DFT results

r2SCAN run on Sr2Ir3AgGe4 (#115), recoil-free γ-ray resonance absorption by iridium-193 finished: average Mössbauer isomer shift (IS) referenced to iridium metal = 0.46 mm/s
r2SCAN run on VMo2Ir3 (#47), recoil-free γ-ray resonance absorption by iridium-193 finished: average Mössbauer isomer shift (IS) referenced to iridium metal = 1.13 mm/s
r2SCAN run on BaIr2Cu (#160), recoil-free γ-ray resonance absorption by iridium-193 finished: average Mössbauer isomer shift (IS) referenced to iridium metal = 1.72 mm/s
r2SCAN run on TiMn2Ir3 (#65), recoil-free γ-ray resonance absorption by iridium-193 finished: average Mössbauer isomer shift (IS) referenced to iridium metal = 0.37 mm/s
r2SCAN run on PuNi3-type YIr3, recoil-free γ-ray resonance absorption by iridium-193 finished: average Mössbauer isomer shift (IS) referenced to iridium metal = 0.91 mm/s
r2SCAN run on Ba4CuIr2O9 (#1), recoil-free γ-ray resonance absorption by iridium-193 finished: average Mössbauer isomer shift (IS) referenced to iridium metal = -0.72 mm/s
r2SCAN run on NbIr8 (#139), recoil-free γ-ray resonance absorption by iridium-193 finished: average Mössbauer isomer shift (IS) referenced to iridium metal = 0.23 mm/s
r2SCAN run on Sc5MgIr6 (Immm), 193Ir Mössbauer spectrum finished: average Mössbauer isomer shift (IS) referenced to iridium metal = 0.88 mm/s
r2SCAN run on ordered LaIr2Sn1.5Ge0.5 (#115), recoil-free γ-ray resonance absorption by iridium-193 finished: average Mössbauer isomer shift (IS) referenced to iridium metal = -0.18 mm/s
r2SCAN run on NbIr5Al4 (P4/mmm), 193Ir Mössbauer spectrum finished: average Mössbauer isomer shift (IS) referenced to iridium metal = -0.07 mm/s
r2SCAN run on Ti2Ir5ZnB2 (#127), recoil-free γ-ray resonance absorption by iridium-193 finished: average Mössbauer isomer shift (IS) referenced to iridium metal = -0.11 mm/s
r2SCAN run on Gd2Ru2Ir3B4 (#69), recoil-free γ-ray resonance absorption by iridium-193 finished: average Mössbauer isomer shift (IS) referenced to iridium metal = 0.87 mm/s
r2SCAN run on La2Ir4CuGa3 (#115), recoil-free γ-ray resonance absorption by iridium-193 finished: average Mössbauer isomer shift (IS) referenced to iridium metal = 0.56 mm/s